Computed values

| compound | system | functional | remark | result |
|---|---|---|---|---|
| amorphous O<sub>0.6</sub>La<sub>0.2</sub>Al<sub>0.2</sub> | C interstitial, average over sites | HSE06 | this method failed its lab check; a learned potential made the glass | defect U_eff, charge state -3 -0.19 eV |
| amorphous Nb2O5 | Sb on Nb's site, mean over sites | HSE06 | this method failed its lab check; a learned potential made the glass | defect U_eff, charge state -1 -1.57 eV |
| amorphous O<sub>0.5556</sub>Na<sub>0.2222</sub>Si<sub>0.2222</sub> | Fe substituting for Si, average over sites | HSE06 | this method failed its lab check; a learned potential made the glass; HSE06 spreads holes too much in silica; only 3 of 6 sites gave a value | defect U_eff, charge state 0 1.64 eV |
| amorphous O<sub>0.625</sub>Al<sub>0.25</sub>Hf<sub>0.125</sub> | Fe substituting for Al, average over sites | HSE06 | this method failed its lab check; a learned potential made the glass | defect U_eff, charge state 0 2.69 eV; defect U_eff, charge state -1 1.93 eV |
| amorphous O<sub>0.6667</sub>Zr<sub>0.1667</sub>Si<sub>0.1667</sub> | Fe substituting for Si, average over sites | HSE06 | this method failed its lab check; a learned potential made the glass; only 2 of 6 sites gave a value | defect U_eff, charge state 0 0.63 eV; defect U_eff, charge state -2 2.14 eV |
| amorphous O<sub>0.5714</sub>In<sub>0.1429</sub>Ga<sub>0.1429</sub>Zn<sub>0.1429</sub> | Ir substituting for Ga, average over sites | HSE06 | this method failed its lab check; a learned potential made the glass | defect U_eff, charge state +1 0.93 eV; defect U_eff, charge state 0 1.20 eV; defect U_eff, charge state -1 -0.06 eV |